Computed values

[r2SCAN+rVV10] C29H32N4O4 in I-4: formation energy relative to the convex hull = 192 meV per atom, cohesive energy Ec = 4.90 eV per atom, density = 1.30 g/cm³
[r2SCAN] trigonal HfTiCSb in P-3m1, no. 164: resistivity–mean free path product along the worst axis = 21.9 ×10⁻¹⁶ Ω m²
[PBEsol] Ta3W2Ru in P3m1: lowest optical phonon frequency at Γ (imaginary shown as negative) = 135.5 cm⁻¹, e-ph resistivity at 300 K (I ∥ ab) = 8.907 μΩ·cm, phonon-limited resistivity along the c axis at 300 K = 9.595 μΩ·cm, EPC constant λ = 0.256, electron MFP at 300 K = 13.22 nm
[PBEsol] monoclinic Na2HgSnSSe3 in Cm, no. 8: avg. NN distance at the Na site (4 neighbors) = 2.807 angstrom